Compound & Space group & Theory & Result \\
\hline
delta-CsSnI$_3$ & - & HSE06+D3 & theoretical min. direct gap 2.71 eV \\
ordered Rb$_{0.5}$K$_{1.5}$TeO$_{3}$ & P-3, trigonal & HSE06 & theoretical min. direct gap 4.93 eV; theoretical fundamental gap including spin–orbit effects 4.73 eV; theoretical minimum direct band gap with spin-orbit coupling 4.92 eV \\
MgZn$_2$N$_2$ & P$\bar{3}$m1 & GW (G0W0 from r²SCAN) & theoretical min. direct gap 1.55 eV; VBM quasiparticle weight Z 0.75; quasiparticle renormalization factor Z at the CBM 0.79; theoretical fundamental gap including spin–orbit effects 1.54 eV; theoretical minimum direct band gap with spin-orbit coupling 1.54 eV \\
Tl2(SeH)Cl & P21/m & r²SCAN+rVV10 & theoretical min. direct gap 1.78 eV; theoretical fundamental gap including spin–orbit effects 1.42 eV \\
UNa$_{2}$Te$_{2}$O$_{10}$ & C2/m, no. 12 & r2SCAN & theoretical min. direct gap 2.44 eV; theoretical fundamental gap including spin–orbit effects 2.19 eV \\
Na3InCl6 & P-31c & HSE06 & theoretical min. direct gap 5.41 eV; theoretical fundamental gap including spin–orbit effects 5.36 eV \\
BeB$_2$O$_4$ & I$\bar{4}$ & HSE06 & theoretical min. direct gap 9.01 eV; ρ$_{calc}$ 3.26 g/cm^3 \\
SiSF$_2$ & Pnna & HSE06 & theoretical min. direct gap 5.33 eV; theoretical fundamental gap including spin–orbit effects 5.33 eV \\